Calculated properties

Within r²SCAN, intermetallic Mg8PtIn2 (space group Immm, #71) is found to have a unit cell volume (Z = 2) of 466.8 Å³. palladium nickel silicide (Pd2NiSi6) (space group P-3m1, #164) was studied in PBE, where its unit cell volume equals 139.2 Å³, its number of formula units Z equals 1 and its volume per atom equals 15.47 Å³. magnesium tantalum oxide (Mg5TaO6) (space group C2/m, #12) was studied in PET-OMat-S (machine-learned potential), where its volume of the conventional unit cell equals 246.7 Å³, its number of formula units Z equals 2 and its volume per atom equals 10.28 Å³. iron aluminum silicide (FeAlSi) (space group Fdd2, #43) was studied in r²SCAN, where its volume of the conventional unit cell (24 atoms) equals 289.2 Å³. ZrPdNiSi2 (space group I-4m2) was studied in SevenNet-0 (machine-learned potential), where its unit cell volume (10 atoms) equals 149.6 Å³ and its volume per atom equals 14.96 Å³. Ga3AlSb2PN (space group Pm, #6) was studied in r2SCAN+SOC, where its unit cell volume (Z = 1) equals 167.1 Å³ and its volume per atom equals 20.89 Å³. SbNbO4 (space group Cmc2_1, #36) was studied in SG4, where its unit cell volume equals 329.6 Å³, its number of formula units Z equals 4 and its volume per atom equals 13.73 Å³. LaRu2GeP (space group I4mm) was studied in r²SCAN, where its volume of the unit cell (10 atoms) equals 179.3 Å³ and its volume per atom equals 17.93 Å³. SnSiO4 (space group Cmmm, #65) was studied in HSE06, where its unit cell volume equals 117.6 Å³ and its number of formula units Z equals 2. intermetallic Co3PdMn4 (space group Im-3m, #229) was studied in PBEsol, where its cell volume (Z = 2) equals 192.1 Å³ and its volume per atom equals 12.00 Å³. BaSrTi2O6 (space group Amm2) was studied in r²SCAN, where its conventional cell volume equals 249.3 Å³ and its number of atoms in the cell equals 20. Hf2TiRu3Fe3Pb3 (space group Imm2, #44) was studied in SevenNet-0 (machine-learned potential), where its unit cell volume equals 393.2 Å³ and its number of atoms in the cell equals 24. Within rVV10, BiPTe3 (space group R3m, #160) is found to have a unit cell volume (hexagonal axes, Z = 3) of 469.9 Å³ and a volume per atom of 31.32 Å³. Within r²SCAN, Ca4Au2AsP (space group P2/m, #10) is found to have a volume of the unit cell of 216.6 Å³, a number of formula units Z of 1 and a volume per atom of 27.08 Å³. cubic perovskite NdCoO3 was studied in MACE-MPA-0 (machine-learned potential) (remark: not the ground state), where its unit-cell volume (Z = 1) equals 56.64 Å³ and its volume per atom equals 11.33 Å³. lutetium copper oxide (LuCuO3) (space group Pbcm, #57) was studied in r²SCAN, where its cell volume V (Z = 4) equals 232.9 Å³ and its volume per atom equals 11.65 Å³. Within r²SCAN, intermetallic Ca9Ag2Zn7 (space group P2/m, #10) is found to have a cell volume (18 atoms) of 512.1 Å³. Within r²SCAN, BaRhZn3 (space group C2/m) is found to have a volume of the unit cell of 436.6 Å³ and a number of formula units Z of 4. kesterite Cu2ZnSnS4 was studied in optB86b-vdW, where its conventional cell volume (Z = 2) equals 320.0 Å³ and its volume per atom equals 20.00 Å³. Within r2SCAN+D3(BJ), intermetallic HfAu5 (space group Cmmm, #65) is found to have a cell volume V (Z = 2) of 212.9 Å³. LiBaBiTeO6 (space group F-43m, #216) was studied in LDA+U, where its unit-cell volume (40 atoms) equals 484.0 Å³. calcium rhodium silver silicide (Ca2Rh5AgSi2) (space group P4/mbm, #127) was studied in r²SCAN, where its volume of the unit cell (20 atoms) equals 327.4 Å³. tin zinc oxide (Sn5ZnO6) (space group P4mm, #99) was studied in LDA, where its cell volume V equals 199.0 Å³ and its number of formula units Z equals 1. Within PBEsol, barium strontium fluoride (BaSrF4) (space group R-3m, #166) is found to have a cell volume (hexagonal axes) of 317.8 Å³ and a number of formula units Z of 3.